DFT (r2SCAN) predicts that tetragonal VPt₆Sn (P4/mmm, tetragonal) has an unscreened plasma frequency of 2.87 eV, an RMS Fermi velocity of 3.13 ×10⁵ m/s, a resistivity–mean free path product (ρλ) of 20.9 ×10⁻¹⁶ Ω m², a minimum plasma frequency of 1.93 eV, a Drude plasma energy (maximum over directions) of 3.23 eV and a ρλ product along the best axis of 17.1 ×10⁻¹⁶ Ω m².

PET-MAD-S 1.6 (machine-learned potential) predicts that tetragonal Hf₂ZrRh (P4/mmm, tetragonal) (uniaxial strain ∥ [110]: -1.6%) has a lowest q = 0 optical phonon frequency ν_opt (minus sign if imaginary) of 82.82 cm⁻¹.

hybrid DFT (HSE06) predicts that tetragonal Cs₂InH₅ (P4/mmm, tetragonal) has an atomic volume of 22.3 Å³/atom.

r2SCAN with HSE06 band edges gives the point defect Zr(La) in monoclinic La₂ZnPdO₆ (P2₁/c, monoclinic) (remark: further charges may be stable) a number of unpaired electrons in the +1 charge state of 0.00 and a number of unpaired electrons in the 0 charge state of 1.